First-principles data

When negative charge carriers (e⁻) in platinum pernitride (Pa-3) is calculated with r2SCAN+SOC, the Seebeck coefficient at 900 K (doping 1e+18 per cm³) is -861 μV/K, the Seebeck coefficient at 900 K (doping 1e+19 per cm³) is -664 μV/K, the Seebeck coefficient at 900 K (doping 1e+20 per cm³) is -466 μV/K and the Seebeck coefficient at 900 K (doping 1e+21 per cm³) is -274 μV/K.

When HfBeBi (Cmcm) is calculated with r2SCAN+rVV10, the magnetic moment is 0.00 μB/atom.